Calculated properties

* B2 Ba1 H11 N1 in Pnma, (100) face, terminated by 2 H (out of H$_{2}$B), with B (out of H$_{2}$B) and H beneath, from the bulk band edges: DFT-r2SCAN E$_{vac}$ − E$_{CBM}$ 1.38 eV
* Er1 K1 O8 S2 in P2$_{1}$/c, (021) face, terminated by K (out of KS), with O, O, K, O, S (out of KS) and S beneath, from the bulk band edges: DFT-r2SCAN (remark: 4f levels left out) E$_{vac}$ − E$_{CBM}$ 0.49 eV
* C$_{14}$H$_{28}$CoN$_{2}$O$_{12}$ in P$\bar{1}$, (101) face, terminated by H$_{2}$N (out of H$_{5}$NO$_{2}$), with 2 C (out of C$_{2}$O), 2 C (out of C$_{2}$H), 2 H (out of 3 H) and C beneath, from the bulk band edges: DFT-HSE06 E$_{vac}$ − E$_{CBM}$ 3.15 eV
* AgAlSe2 in R-3m, (01-15) surface, ending in half a plane of Ag over Se, from the bulk band edges: DFT-HSE06 E$_{vac}$ − E$_{CBM}$ 4.41 eV
* Pb2Sn2S3Se in P4mm, (110) surface, 14.7 Å film: SCAN E$_{vac}$ − E$_{CBM}$ 3.49 eV
* ScInN2 in Pmma, (010) surface, 8.1 Å film: DFT-HSE06 E$_{vac}$ − E$_{CBM}$ 3.30 eV
* bismuth niobium oxide BiNbO$_{4}$ in Pnna, (121) face, O-terminated, with O and 2 O beneath, from the bulk band edges: DFT-HSE06 E$_{vac}$ − E$_{CBM}$ 3.71 eV
* wurtzite ZnSe in P63mc, (21-30) surface, ending in ZnSe over ZnSe, from the bulk band edges: DFT-r2SCAN E$_{vac}$ − E$_{CBM}$ 3.98 eV; vs measured: ZnSe (cubic, F-43m): surface electron affinity = 4.09 eV
* Ge1 Te6 V1 in C2/m, (201) face, terminated by a half layer of Te, with Te, Te, a half layer of Te and V beneath, from the bulk band edges: DFT-HSE06 E$_{vac}$ − E$_{CBM}$ 4.42 eV
* C$_{7}$H$_{7}$NO$_{5}$U in P$\bar{1}$, (01$\bar{2}$) face, terminated by H (out of O$_{2}$H$_{3}$), with O$_{2}$H$_{2}$ (out of O$_{2}$H$_{3}$) and C beneath, from the bulk band edges: r2SCAN+rVV10 E$_{vac}$ − E$_{CBM}$ 4.39 eV
* zirconium chloride ZrCl$_{4}$ in P2/c, (010) face, terminated by 2 Cl, with Zr beneath, from the bulk band edges: r2SCAN+rVV10 E$_{vac}$ − E$_{CBM}$ 4.49 eV
* Ag2Ga2TeSe3 in C2, (110) surface, ending in Se over Ga, from the bulk band edges: r2SCAN+rVV10 E$_{vac}$ − E$_{CBM}$ 4.87 eV
* BaCuBiTe3 in P21/m, (010) surface, 4.4 Å film: DFT-PBEsol E$_{vac}$ − E$_{CBM}$ 3.36 eV
* iron titanium silicide Fe$_{2}$TiSi in Fm$\bar{3}$m, (110) face, Fe$_{2}$TiSi-terminated, with Fe$_{2}$TiSi beneath, from the bulk band edges: DFT-r2SCAN E$_{vac}$ − E$_{CBM}$ 3.65 eV
* magnesium gallium vanadium oxide MgGa$_{2}$V$_{3}$O$_{8}$ in C2/m, (110) face, V-terminated, with Ga beneath, from the bulk band edges: DFT-r2SCAN E$_{vac}$ − E$_{CBM}$ 3.85 eV
* B3 Cd4 O10 Y1 in Cm, (010) face, O-terminated, with B beneath, from the bulk band edges: DFT-HSE06 E$_{vac}$ − E$_{CBM}$ 5.57 eV
* Cd2 Se1 Te3 Zn2 in C2, (30$\bar{1}$) face, ZnTe-terminated, with Cd$_{2}$TeSe beneath, from the bulk band edges: r2SCAN+rVV10 E$_{vac}$ − E$_{CBM}$ 4.20 eV
* scheelite-type LuVO$_{4}$ in I4$_{1}$/a, (112) face, O-terminated, with 2 O beneath, from the bulk band edges: DFT-r2SCAN E$_{vac}$ − E$_{CBM}$ 4.80 eV
* Ag2ZnSnS4 in I-42m, (101) surface, ending in half a plane of Zn over S, from the bulk band edges: DFT-HSE06 E$_{vac}$ − E$_{CBM}$ 4.83 eV
* Ba4Si2Te5Se3 in P1, (001) surface, ending in Ba over Te, from the bulk band edges: DFT-HSE06 E$_{vac}$ − E$_{CBM}$ 2.00 eV
* yttrium copper oxide YCu$_{2}$O$_{4}$ in C2/c, (111) face, O-terminated, with O and YO beneath, from the bulk band edges: DFT-r2SCAN E$_{vac}$ − E$_{CBM}$ 4.91 eV
* lanthanum magnesium vanadium oxide La$_{2}$MgVO$_{6}$ in R$\bar{3}$, (0001) face, Mg-terminated, with LaO$_{3}$ beneath, from the bulk band edges: DFT-HSE06 E$_{vac}$ − E$_{CBM}$ 0.30 eV
* calcium cobalt iridium oxide Ca$_{2}$CoIrO$_{6}$ in P2$_{1}$/c, (010) face, O-terminated, with O, pattern: 2 of 2 that end so beneath, from the bulk band edges: r2SCAN+U E$_{vac}$ − E$_{CBM}$ 5.49 eV
* Ba1 Co1 O6 Se2 in Pnma, (101) face, Ba-terminated, with 2 O beneath, from the bulk band edges: r2SCAN+U E$_{vac}$ − E$_{CBM}$ 1.92 eV